At the r2SCAN meta-GGA level, Mg4Pd3Sn8 (space group P-4m2, #115) shows an energy above the convex hull of 111 meV atom⁻¹, a cohesive energy per atom of 3.26 eV per atom, a DOS at the Fermi level of 0.43 per eV per atom, a bare linear specific-heat coefficient γb of 15.0 mJ/(mol K²), a crystal density of 6.64 g/cm^3 and an E_form (SOC) of -0.242 eV per atom.

According to r2SCAN meta-GGA, BaMg2O3 (space group Immm, #71) has a CV at 50 K of 17.4 J/(mol K), a CV at 100 K of 46.8 J/(mol K), a CV at 200 K of 96.0 J/(mol K), a CV at 298 K of 120.0 J/(mol K), a CV at 600 K of 141.0 J/(mol K) and a CV at 1000 K of 146.4 J/(mol K).

According to PBEsol+DMFT, B2 TiRu (space group Pm-3m) has a Sommerfeld parameter γ of 1.316 mJ/(mol K²).

According to r2SCAN meta-GGA, RhGaAl4 (space group I41/amd, #141) has an energy above the convex hull of 21 meV atom⁻¹, a cohesive energy per atom of 4.22 eV per atom, a DOS at the Fermi level of 0.30 per eV per atom, a bare linear specific-heat coefficient γb of 4.20 mJ/(mol K²) and a crystal density of 4.48 g/cm^3.

According to r2SCAN+rVV10, thorium nitride iodide (ThNI) (space group P4/nmm, #129) has a S_vib(50 K) of 16.5 J/(mol K), a S_vib(100 K) of 41.7 J/(mol K), a S_vib(200 K) of 76.8 J/(mol K), a S_vib(298 K) of 101.4 J/(mol K), a S_vib(600 K) of 149.7 J/(mol K) and a S_vib(1000 K) of 187.2 J/(mol K).

At the r2SCAN+U level, NiCoFeF6 (space group P42nm, #102) shows a S_vib(50 K) of 11.7 J/(mol K), a S_vib(100 K) of 50.4 J/(mol K), a S_vib(200 K) of 137.7 J/(mol K), a S_vib(298 K) of 208.8 J/(mol K), a S_vib(600 K) of 351.9 J/(mol K) and a S_vib(1000 K) of 463.5 J/(mol K).

According to r2SCAN meta-GGA, Ba6CaMg (space group I4/mmm, #139) has an energy above the convex hull of 40 meV atom⁻¹, a cohesive energy per atom of 1.99 eV per atom, a DOS at the Fermi level of 1.09 per eV per atom, a bare linear specific-heat coefficient γb of 20.48 mJ/(mol K²) and a crystal density of 3.20 g/cm^3.

At the r2SCAN meta-GGA level, Ba2Au3In6 (space group P-62m, #189) shows an energy above the convex hull of 39 meV atom⁻¹, a cohesive energy per atom of 3.18 eV per atom, a DOS at the Fermi level of 0.45 per eV per atom, a bare linear specific-heat coefficient γb of 11.8 mJ/(mol K²), a crystal density of 8.58 g/cm^3 and an E_form (SOC) of -0.577 eV per atom.

At the PBEsol+DMFT level, MnP-type vanadium(II) sulfide (VS) (-2.4% equibiaxial strain in (010), other strain components zero) shows a Sommerfeld parameter γ of 6.214 mJ/(mol K²).

According to PBEsol+DMFT, MgAu2CoC (space group P4/mmm) (on the lattice of MgRh2CoC) has a Sommerfeld parameter γ of 12.550 mJ/(mol K²).

At the r2SCAN meta-GGA level, Ni6Ge2Si (space group P-62m) shows an energy above the convex hull of 0.0 meV atom⁻¹, a cohesive energy per atom of 4.85 eV per atom, a DOS at the Fermi level of 0.26 per eV per atom, a bare linear specific-heat coefficient γb of 5.49 mJ/(mol K²) and a crystal density of 8.40 g/cm^3.

According to r2SCAN meta-GGA, MnMoN2 (space group Pbcm, #57) has a S_vib(50 K) of 2.8 J/(mol K), a S_vib(100 K) of 14.0 J/(mol K), a S_vib(200 K) of 42.0 J/(mol K), a S_vib(298 K) of 68.4 J/(mol K), a S_vib(600 K) of 127.6 J/(mol K) and a S_vib(1000 K) of 176.0 J/(mol K).

According to PBEsol+DMFT, Y3ZrTi2N6 (space group C2/m, #12) has a Sommerfeld parameter γ of 10.57 mJ/(mol K²).

At the first-order quasi-harmonic phonons in HSE06 (with r2SCAN's k-mesh correction) level, ordered Mg0.4Zn0.6Se0.2S0.8 (space group Cmc21, #36) shows an αL (directional avg., 300 K, HSE06) of 6.7 ppm/°C, a mean αL (HSE06, 300–1000 K) of 7.6 ppm/°C, an average Grüneisen parameter at 300 K (HSE06) of 0.75, a (∂P/∂T)_V at 300 K (HSE06) of 1.29 MPa/K, a Reuss bulk modulus BR at 300 K (HSE06) of 63.7 GPa and an isobaric molar heat capacity at 300 K using the HSE06 hybrid functional of 45.4 J/(mol K).

At the PBEsol+DMFT level, WRh (space group Pmma, #51) shows a Sommerfeld parameter γ of 3.484 mJ/(mol K²).

At the r2SCAN+rVV10 level, germanium(IV) selenide (GeSe2) (space group Fdd2, #43) shows a CV at 50 K of 29.1 J/(mol K), a CV at 100 K of 48.6 J/(mol K), a CV at 200 K of 65.1 J/(mol K), a CV at 298 K of 70.2 J/(mol K), a CV at 600 K of 73.5 J/(mol K) and a CV at 1000 K of 74.4 J/(mol K). Measurements on GeSe2 (phase not stated) find a heat capacity of 71.7 J/(mol K) (298.15 K, adiabatic calorimetry).